Calculated properties

compound & symmetry & functional & magnitude of the Ce spin magnetic moment with spin-orbit coupling [Bohr magnetons] & spin contribution to the total magnetic moment with SOC [μB per formula unit] \\
\hline
CeTlP$_2$S$_6$ & P2$_1$/c & r2SCAN meta-GGA & 0.99 & 0.99 \\